Measured properties

As measured, UCu5 (F-43m, powder, AuBe5 type, lowest temperature, single-q structure assumed, for U) is found to have an ordered moment of 1.55 μB. Nd (dhcp, cubic sites, amplitude of modulated moment, for Nd) was studied experimentally, and its ordered moment equals 1.8 μB. Mn3Ga (I4/mmm, D0_22, 2b site, total magnitude, tilted 21 deg from c-axis, for Mn) was studied experimentally, and its ordered moment equals 3.29 μB. Pd3Fe (approximate value, for Pd) was studied experimentally, and its ordered moment equals 0.4 μB. Nd3Co11B4 (P6/mmm, 1a site, for Nd, 2 K) was studied experimentally, and its ordered moment equals 2.1 μB. Lu2Fe14B (4c site, for Fe, 77 K) was studied experimentally, and its ordered moment equals 2.2 μB. Mn4N (corner site, for Mn) was studied experimentally, and its ordered moment equals 4 μB. As measured, GdCo12B6 (h site, for Co, 4 K) is found to have an ordered moment of 0.5 μB. Fe1.125Te (average per Fe, for Fe) was studied experimentally, and its ordered moment equals 2.07 μB. As measured, Ho0.6Er0.4Rh4B4 (powder, average over Ho and Er atoms, for Ho,Er, 1.6 K) is found to have an ordered moment of 5 μB. As measured, NdMn2Ge1.6Si0.4 (powder, for Nd, 6 K) is found to have an ordered moment of 2.8 μB. As measured, Fe (Im-3m, α, spin moment, for Fe, 300 K) is found to have an ordered moment of 2.175 μB. As measured, MgFe2O4 (spinel, Fe3+ on octahedral B site, 14 mol% Mg on A sites, for Fe) is found to have an ordered moment of 2.48 μB. Mn3Pt (Pm-3m, Cu3Au type, atomically ordered, for Mn, 77 K) was studied experimentally, and its ordered moment equals 3 μB.